Q: What does r²SCAN give for Co3SnSi [Pnma, orthorhombic]?
A: The net magnetization is 0.00 μB per atom.

Q: What does r²SCAN give for PdCuIn [I4mm, tetragonal] (remark: metallic, and in good metals electrons carry most of the heat)?
A: The Pugh's ratio B/G is 5.76, the longitudinal sound velocity vL is 4.04 km s⁻¹, the shear wave velocity is 1.52 km s⁻¹, the average elastic wave velocity vm is 1.72 km s⁻¹, the Debye temperature θD is 205 K and the amorphous limit of the lattice thermal conductivity is 0.63 W m-1 K-1.

Q: What does r2SCAN+rVV10 shifted to the HSE06 gap give for Sn4GeTe4Se [R3m, rhombohedral]?
A: The calculated onset–gap separation (E_onset − E_gap) is 0.19 eV, the E_onset (direct absorption, α = 10/μm) is 0.89 eV, the absorption coefficient at 589 nm from direct transitions is 120 per μm and the photovoltaic efficiency limit of a 0.5 μm film from direct optical transitions is 6.8 %.

Task: estimate the HSE06 + spin-orbit coupling result for n-type carriers in RuSbS [P2_1/c, monoclinic].
Answer: thermopower at 900 K for a doping level of 1e+18 cm⁻³ -808 uV/K, thermopower at 900 K for a doping level of 1e+19 cm⁻³ -616 uV/K, thermopower at 900 K for a doping level of 1e+20 cm⁻³ -419 uV/K and thermopower at 900 K for a doping level of 1e+21 cm⁻³ -230 uV/K

Q: What does r²SCAN give for Na2(HF2)F2 [P2/m, monoclinic]?
A: The spontaneous magnetization is 0.13 T.

Task: estimate the r²SCAN result for ZrNiRu2B [P4/mmm, tetragonal].
Answer: shear modulus G 119 GPa, elastic modulus (E) 304 GPa, Poisson ratio 0.28, crystallographic density Dx 9.16 g/cc, K 233 GPa and Ranganathan–Ostoja-Starzewski anisotropy index 0.33

Task: estimate the HSE result for the Mg_Cu defect in Cu2ZnSiSe2S2 [C2, monoclinic].
Answer: charge-state transition level (+1/0) referenced to the VBM 2.03 eV and charge-state transition level (+1/0) under the CBM 0.03 eV

Q: What does r2SCAN with HSE06 band edges give for the v_O defect in AgMoO2(PO4) [P2_1/c, monoclinic] (Wyckoff site 4e at 0.04, 0.16, 0.76, growth conditions giving the lowest defect formation energy)?
A: The E_f(q = +2, EF = E_VBM) is -2.21 eV and the E_f(q = +1, EF = E_VBM) is -0.42 eV.

Task: estimate the r2SCAN+SOC result for stannite CZGeS.
Answer: enthalpy of formation -0.58 eV per atom

Q: What does r2SCAN+rVV10 and r2SCAN give for WMo3Se2S6 [P3m1]?
A: The k²_max (thickness-shear mode) is 0.0 %, the maximum effective transverse piezoelectric coefficient e31,f is 0.06 C m⁻² and the max. energy harvesting FoM is 0.03 GPa.

Q: What does r²SCAN give for YInN2 [Cmcm, orthorhombic]?
A: The net magnetization is 0.00 μB per atom.

Q: What does r2SCAN+U and HSE06 give for dilithium manganese silicate (Li2MnSiO4) [Pmn2_1, orthorhombic]?
A: The elastic stiffness C44 is 37.1 GPa, the elastic stiffness C55 is 50.7 GPa and the elastic stiffness C66 is 50.1 GPa.

Q: What does PET-MAD-S 1.6 (machine-learned potential) give for sphalerite (zinc monosulfide) (-2% [001] uniaxial strain)?
A: The total energy per atom referenced to zero strain is 1.270 meV atom⁻¹ and the uniaxial stress σ (positive in tension) is -1.051 GPa.

Q: What does r²SCAN give for Na2BaInF8 [P2/m, monoclinic]?
A: The mh* along b is 12 m_e, the hole effective mass at 14° from the a* axis is 13 m_e and the effective mass of holes at 14° to the c-axis is 33 m_e.

Task: estimate the HSE result for Mg on Al's site next to a vacancy of Al in θ-Al2O3 [C2/m] (remark: Mg_Al–v_Al can rearrange into a lower defect; another spin is within 0.1 eV).
Answer: net spin moment at charge -1 3 μB

Q: What does r2SCAN + spin-orbit coupling give for (HNO3)(XeF2) [Pnma, orthorhombic]?
A: The SOC-induced valence-band spin splitting is 0.00 meV, the spin-splitting parameter α of the valence band is 0.00 eV Å, the spin-splitting energy ΔE (CB) is 0.00 meV and the spin-splitting coefficient αCB is 0.00 eV Å.

Q: What does r2SCAN+rVV10 give for MgHg4Te5 [I-4m2]?
A: The conduction-band effective mass is 0.03 m_e.

Q: What does r2SCAN+rVV10 give for Zn2BrCl3 [Pmm2]?
A: The enthalpy of formation is -1.32 eV per atom.

Q: What does r²SCAN give for V5MoGe2 [P-4m2]?
A: The net magnetization is 0.00 μB per atom.

Q: What does r²SCAN give for a (11-20) slab of Mg2Cd3Te5 [R3m, rhombohedral] (thickness t = 6.9 Å)?
A: The conduction band minimum below the vacuum level is 3.42 eV.

Q: What does r²SCAN give for SrNiAg [P2_1/m, monoclinic] (remark: the magnetic order is undecided)?
A: The net magnetization is 0.10 μB per atom.

Q: What does r²SCAN give for La2Ag2Al [C2/m, monoclinic]?
A: The electric field gradient Vzz at Al is 1.29 ×10²¹ V/m², the electric field gradient asymmetry η at the aluminum nucleus is 0.17, the absolute value of the nuclear quadrupole coupling constant of aluminum is 4.59 MHz and the highest Al NQR frequency is 1.37 MHz.

Task: estimate the r²SCAN result for Sc8Rh2Al [Imm2].
Answer: bare Drude plasma energy 1.83 eV, lowest unscreened intraband plasma energy over electric-field directions 1.65 eV, lowest bulk plasmon energy 13.12 eV, negative of the ratio of the real to the imaginary part of the permittivity at 633 nm 0.05, αs (opaque sample) 46 % and VLT (10 nm film) 29 %

Q: What does HSE06 + spin-orbit coupling give for the junction between AlGaN (Al fraction 0.75) and InAlN (In fraction 0.1875) (substrate: GaN(0001))?
A: The conduction band discontinuity ΔEc (positive if higher in In0.1875Al0.8125N) is -0.622 eV, the calculated band gap Eg of Al0.75Ga0.25N is 4.544 eV and the calculated band gap Eg of In0.1875Al0.8125N is 3.668 eV.

Q: What does r2SCAN+rVV10 give for C19H14FNO2 [P-1, triclinic]?
A: The energy above the ground-state hull is 243 meV atom⁻¹, the cohesive energy of the solid is 5.29 eV per atom and the crystallographic density Dx is 1.45 g/cc.

Task: estimate the GGA-PBEsol result for hcp elemental cadmium (-2.25% axial strain along [11-20] at fixed cross-section) (remark: doubtful).
Answer: average vF 12.10 10⁵ m/s

Task: estimate the r2SCAN shifted to the HSE06 gap result for NaLiPaS3 [P21/m].
Answer: calculated onset–gap separation (E_onset − E_gap) 0.06 eV, E_onset (direct absorption, α = 10/μm) 2.32 eV, absorption coefficient at 589 nm from direct transitions 0.55 per μm and photovoltaic efficiency limit of a 0.5 μm film from direct optical transitions 18.0 %

Q: What does GGA-PBEsol give for Au2Cu [Cmcm]?
A: The enthalpy of formation is -0.03 eV per atom.

Q: What does HSE give for Mg3BeSTe3 [R3m, rhombohedral]?
A: The lowest zone-center optical phonon frequency (negative if imaginary) is 64.57 cm^-1.

Task: estimate the r²SCAN result for alpha-Ta5Si3 [I4/mcm].
Answer: elastic stiffness C11 441 GPa, elastic stiffness C12 117 GPa, elastic stiffness C13 142 GPa, elastic stiffness C33 391 GPa, elastic stiffness C44 152 GPa and elastic stiffness C66 137 GPa

Q: What does r2SCAN with HSE06 band edges give for the F_O defect in Mg6TiO8 [Fm-3m, cubic] (crystallographic site 24e, x/a = 0.23, y/b = 0, z/c = 0) (remark: further charges may be stable)?
A: The number of unpaired electrons (q = +1) is 0.00 and the number of unpaired electrons (q = 0) is 1.

Q: What does AM05 give for Mn4HgGaC2 [P-6m2] (spins ferromagnetic)?
A: The mean density of states in a window of roughly ±0.2 eV centred on EF is 0.528 states/eV per atom, the spin polarization ratio near the Fermi energy is -16.88 % and the highest spin moment of any atom is 2.157 μB.